| Compound | Space group | System | Method | Remark | Result |
|---|---|---|---|---|---|
| ordered Mg<sub>0.2</sub>Zn<sub>0.8</sub> | No. 87 | - | LDA | - | density of states within about 0.2 eV of the Fermi level 0.317 states/eV per atom |
| Rb<sub>3</sub>Ac<sub>3</sub>ThSe<sub>8</sub> | No. 166 | - | r2SCAN+rVV10 | - | energy above hull 43 meV/atom; cohesive energy 4.86 eV/atom; density 5.31 g/cm³; formation energy with spin-orbit coupling -2.056 eV/atom |
| NaCuPtO<sub>4</sub> | No. 74 | - | r2SCAN | - | electron density of states mass 6.5 m_e; effective density of conduction states at 300 K 4.2e+20 per cm³; distance to the next conduction band of its spin 0.07 eV; hole mass 1.8 m_e; hole density of states mass 2.2 m_e; effective density of valence states at 300 K 8.2e+19 per cm³ |
| SmRuAsO | No. 129 | - | r2SCAN | - | absorption of a small sphere in water (400 to 700 nm) 13 μm²/μm³; absorption of a small sphere in water (700 to 1350 nm) 3.4 μm²/μm³ |
| Hg0.375Zn0.625S0.3125Te0.6875/In0.8125Ga0.1875P0.5Sb0.5 on GaSb(110) | - | - | HSE06 + spin-orbit coupling | - | hole barrier from the first layer into the second -0.318 eV; computed first layer's gap 0.825 eV; computed second layer's gap 0.563 eV |
| Cu<sub>2</sub>MnZrSe<sub>4</sub> | No. 38 | at the lattice parameters of Cu<sub>2</sub>MnZrS<sub>4</sub> | PBEsol | - | net magnetic moment 0.0 μB per atom |
| NbIrSe<sub>4</sub> | No. 8 | - | r2SCAN+rVV10 and r2SCAN | signs depend on the cell's orientation | piezoelectric stress coefficient (e11) -0.07 C/m²; piezoelectric stress coefficient (e12) -0.05 C/m²; piezoelectric stress coefficient (e13) 0.23 C/m²; piezoelectric stress coefficient (e15) -0.03 C/m²; piezoelectric stress coefficient (e24) 0.47 C/m²; piezoelectric stress coefficient (e26) -0.38 C/m² |
| Y<sub>2</sub>CoAlO<sub>6</sub> | No. 14 | - | r2SCAN+U | - | density 5.85 g/cm³ |
| La6SnBi5 | C2/m | - | r2SCAN+rVV10 | - | mean Bader charge (La) 1.52 e; mean Bader charge (Sn) -1.60 e; mean Bader charge (Bi) -1.51 e |
| MgIrGa | No. 107 | (001)-plane biaxial strain: +1% | HSE06 | - | lowest optical phonon at the zone centre (negative if imaginary) 166.8 cm⁻¹ |
| R-3m Ba3As2O8(01-15) on I-42d CuInSe2(103) | - | - | r2SCAN+rVV10 | - | work of separation 0.889 J/m²; shortest distance across 2.21 Å; interface dipole -1.64 eV |
| Ba<sub>2</sub>Ir<sub>2</sub>Al<sub>3</sub> | No. 12 | - | r2SCAN | - | resistivity times mean free path along worst axis 33.6 ×10⁻¹⁶ Ω m² |